{"compound": "Ti₆GaSb₂", "space_group": "P6̄2m", "method": "DFT (r2SCAN)", "shear modulus [GPa]": 57.9, "Young's modulus [GPa]": 150, "Poisson ratio": 0.29, "density [g/cm³]": 6.13, "hydrostatic bulk modulus [GPa]": 117, "universal anisotropy index": 0.39}
{"compound": "Zr6RhGe2", "space_group": "P-62m", "method": "DFT (r2SCAN)", "shear modulus [GPa]": 47.7, "Young's modulus [GPa]": 127, "Poisson ratio": 0.33, "density [g/cm³]": 7.29, "hydrostatic bulk modulus [GPa]": 124, "universal anisotropy index": 1.9}
{"compound": "Ti2Ni21B6", "space_group": "Fm-3m", "method": "DFT (r2SCAN)", "shear modulus [GPa]": 102, "Young's modulus [GPa]": 269, "Poisson ratio": 0.32, "density [g/cm³]": 8.26, "hydrostatic bulk modulus [GPa]": 249, "universal anisotropy index": 0.01}
{"compound": "Hf2MoAl3", "space_group": "R-3m", "method": "DFT (r2SCAN)", "shear modulus [GPa]": 100, "Young's modulus [GPa]": 245}
{"compound": "BaCoRuO₅", "space_group": "P1̄", "method": "r2SCAN+U", "shear modulus [GPa]": 54.6, "Young's modulus [GPa]": 136, "Poisson ratio": 0.25, "density [g/cm³]": 6.03, "hydrostatic bulk modulus [GPa]": 76.5, "universal anisotropy index": 1.9}
{"compound": "Cs3KPdPtC4", "space_group": "Cm", "method": "DFT (r2SCAN)", "shear modulus [GPa]": 13, "Young's modulus [GPa]": 36}
{"compound": "BaYSi₄", "space_group": "Pbam", "method": "DFT (r2SCAN)", "shear modulus [GPa]": 29.0, "Young's modulus [GPa]": 75.6, "Poisson ratio": 0.30, "density [g/cm³]": 4.09, "hydrostatic bulk modulus [GPa]": 64.1, "universal anisotropy index": 2.3}
{"compound": "Ga₂BiSb", "space_group": "I4̄2d", "method": "r2SCAN+rVV10", "shear modulus [GPa]": 29.8, "Young's modulus [GPa]": 74.6, "Poisson ratio": 0.25, "density [g/cm³]": 6.52, "hydrostatic bulk modulus [GPa]": 49.9, "universal anisotropy index": 0.49}
{"compound": "ZrIr₄Zn₂Ga", "space_group": "P4/mmm", "method": "DFT (r2SCAN)", "shear modulus [GPa]": 95.7, "Young's modulus [GPa]": 252, "Poisson ratio": 0.32, "density [g/cm³]": 15.1, "hydrostatic bulk modulus [GPa]": 231, "universal anisotropy index": 0.40}
{"compound": "Ba₄Hf₃O₁₀", "space_group": "I4/mmm", "method": "r2SCAN+rVV10", "shear modulus [GPa]": 83, "Young's modulus [GPa]": 211}
{"compound": "AgMnF₆", "space_group": "P1̄", "method": "r2SCAN+U", "shear modulus [GPa]": 17.6, "Young's modulus [GPa]": 45.1, "Poisson ratio": 0.28, "density [g/cm³]": 4.53, "hydrostatic bulk modulus [GPa]": 32.3, "universal anisotropy index": 4.6}
{"compound": "copper(I) orthovanadate (Cu₃VO₄)", "space_group": "Pnnm", "method": "r2SCAN+U", "shear modulus [GPa]": 38, "Young's modulus [GPa]": 103}
{"compound": "TmNi₄Au", "space_group": "F4̄3m", "method": "DFT (r2SCAN)", "shear modulus [GPa]": 77.2, "Young's modulus [GPa]": 201, "Poisson ratio": 0.30, "density [g/cm³]": 12.3, "hydrostatic bulk modulus [GPa]": 168, "universal anisotropy index": 0.04}
{"compound": "cadmium orthoarsenate (Cd₃(AsO₄)₂)", "space_group": "P2₁/c", "method": "r2SCAN+rVV10", "shear modulus [GPa]": 27, "Young's modulus [GPa]": 71}
{"compound": "ZnSiSb₂", "space_group": "I4̄2d", "method": "r2SCAN+rVV10", "shear modulus [GPa]": 35.1, "Young's modulus [GPa]": 88.1, "Poisson ratio": 0.25, "density [g/cm³]": 5.16, "hydrostatic bulk modulus [GPa]": 59.6, "universal anisotropy index": 0.49}
{"compound": "LiYMgBN₃", "space_group": "P3m1", "method": "DFT (r2SCAN)", "shear modulus [GPa]": 50, "Young's modulus [GPa]": 131}
{"compound": "α-quartz-type gallium(III) arsenate", "space_group": "P3₁21", "method": "DFT (r2SCAN)", "shear modulus [GPa]": 23, "Young's modulus [GPa]": 57}
{"compound": "SrCuSeF", "space_group": "P4/nmm", "method": "DFT (r2SCAN)", "shear modulus [GPa]": 28.5, "Young's modulus [GPa]": 74.9, "Poisson ratio": 0.31, "density [g/cm³]": 5.70, "hydrostatic bulk modulus [GPa]": 65.9, "universal anisotropy index": 0.50}
{"compound": "Ba7Sr6Hg(O2)14", "space_group": "P-1", "method": "DFT (r2SCAN)", "shear modulus [GPa]": 34, "Young's modulus [GPa]": 88}
{"compound": "NiCoP2S6", "space_group": "C2", "method": "r2SCAN+rVV10", "shear modulus [GPa]": 24.2, "Young's modulus [GPa]": 60.2, "Poisson ratio": 0.25, "density [g/cm³]": 3.30, "hydrostatic bulk modulus [GPa]": 29.7, "universal anisotropy index": 5.7}
{"compound": "YMg₂Pd₄In", "space_group": "R3̄m", "method": "DFT (r2SCAN)", "shear modulus [GPa]": 28.9, "Young's modulus [GPa]": 79.6, "Poisson ratio": 0.38, "density [g/cm³]": 7.95, "hydrostatic bulk modulus [GPa]": 107, "universal anisotropy index": 1.9}
{"compound": "NiPd₃O₄", "space_group": "Cmmm", "method": "r2SCAN+U", "shear modulus [GPa]": 39, "Young's modulus [GPa]": 110}
{"compound": "Si2O3Se", "space_group": "Ima2", "method": "DFT (r2SCAN)", "shear modulus [GPa]": 26, "Young's modulus [GPa]": 58}
{"compound": "Y₃Se₄", "space_group": "C2/m", "method": "r2SCAN+rVV10", "shear modulus [GPa]": 35.0, "Young's modulus [GPa]": 85.8, "Poisson ratio": 0.23, "density [g/cm³]": 5.14, "hydrostatic bulk modulus [GPa]": 51.3, "universal anisotropy index": 0.78}
{"compound": "Li₂ThN₂", "space_group": "P3̄m1", "method": "DFT (r2SCAN)", "shear modulus [GPa]": 65, "Young's modulus [GPa]": 165}
{"compound": "ScZr₉Al₂", "space_group": "P4/mmm", "method": "DFT (r2SCAN)", "shear modulus [GPa]": 47, "Young's modulus [GPa]": 122}
{"compound": "anti-Ruddlesden–Popper Ba₄As₂O", "space_group": "I4/mmm", "method": "r2SCAN+rVV10", "shear modulus [GPa]": 24.6, "Young's modulus [GPa]": 62.3, "Poisson ratio": 0.27, "density [g/cm³]": 5.23, "hydrostatic bulk modulus [GPa]": 44.3, "universal anisotropy index": 0.26}
{"compound": "SrAl2As2", "space_group": "P2/m", "method": "DFT (r2SCAN)", "shear modulus [GPa]": 40.1, "Young's modulus [GPa]": 97.7, "Poisson ratio": 0.22, "density [g/cm³]": 3.92, "hydrostatic bulk modulus [GPa]": 57.5, "universal anisotropy index": 0.55}
{"compound": "Ca₄CoO₆", "space_group": "R3̄c", "method": "r2SCAN+U", "shear modulus [GPa]": 69.6, "Young's modulus [GPa]": 176, "Poisson ratio": 0.26, "density [g/cm³]": 3.95, "hydrostatic bulk modulus [GPa]": 124, "universal anisotropy index": 0.17}
{"compound": "TiPd₃Al₂", "space_group": "P4/mmm", "method": "DFT (r2SCAN)", "shear modulus [GPa]": 54.8, "Young's modulus [GPa]": 148, "Poisson ratio": 0.35, "density [g/cm³]": 7.94, "hydrostatic bulk modulus [GPa]": 166, "universal anisotropy index": 1.7}
{"compound": "Y₃O", "space_group": "R3̄c", "method": "DFT (r2SCAN)", "shear modulus [GPa]": 35, "Young's modulus [GPa]": 91}
{"compound": "MgCdO₂", "space_group": "I4₁/amd", "method": "DFT (r2SCAN)", "shear modulus [GPa]": 76, "Young's modulus [GPa]": 196}